## UNi2 (Fd-3m)
r²SCAN results
highest magnetic moment on any atom: 1.69 μB
magnetization: 0.00 T
magnitude of the spin polarization at the Fermi level: 0.0 %
ferromagnetic stabilization energy relative to the lowest competing magnetic order: -10.9 meV per magnetic atom
measured: UNi2 (Laves phase, P63/mmc): saturation moment per atom = 0.0433 μB (5 K, from approach to saturation fit)

## Ba2FeSnO6 (I4/mmm)
r2SCAN+U results
calculated E_gap: 0.00 eV

## RbOsO4 (I4_1/a)
r²SCAN results
theoretical density: 4.97 g/cc
cohesive energy: 4.77 eV atom⁻¹

## SrYSn6 (P4/mmm), wavelength: 633, thickness: 10
GGA-PBE results
lowest principal plasma energy: 5.84 eV
R(633 nm): 79 %
quasi-static Q_LSPR (−ε1/ε2) at 633 nm: 1.24
lightness index L*: 90
a* (redness/greenness): 1
b* (yellowness/blueness): 4

## Cu (Fm-3m)
GGA-PBE results
Debye temperature from elastic constants: 359.6 K
measured: Debye temperature = 343 K (low-temperature value)

## Rb2CoSe2 (Ibam)
r2SCAN+rVV10 results
enthalpy of formation: -0.98 eV atom⁻¹

## C15 Rh2La
r²SCAN results
density of states within about 0.2 eV of the Fermi energy: 0.445 states/eV per atom

## HfTeCl2 (Immm)
GGA-PBE results
theoretical density: 4.70 g/cc
E_compound − E_competing phases: 238 meV/atom
cohesive energy: 4.16 eV atom⁻¹
DOS at the Fermi level: 0.47 per eV per atom

## WSi2P4 (P6_3/mmc)
r2SCAN+rVV10 results
calculated Kane energy parameter of the lowest vertical band-to-band transition: 2.56 eV

## Li5Ir2PdPt2 (P-6m2), wavelength: 633, thickness: 10
r2SCAN+rVV10 results
lowest principal plasma energy: 0.40 eV
second-highest principal plasma energy divided by the highest: 1
R(633 nm): 52 %
quasi-static Q_LSPR (−ε1/ε2) at 633 nm: 0.16
lightness index L*: 78
a* (redness/greenness): 0.00

## Ba5Ac2Nb16O40 (P2/m)
r²SCAN results
theoretical density: 6.27 g/cc
E_compound − E_competing phases: 41 meV/atom
cohesive energy: 6.72 eV atom⁻¹
DOS at the Fermi level: 0.19 per eV per atom

## Na3ClI2 (P-3m1), neutral Na interstitial, 24-atom cell
HSE results
calculated largest spacing between adjacent energy levels near the Fermi level: 3.898 eV
calculated E_gap (HOMO-LUMO): 0.000 eV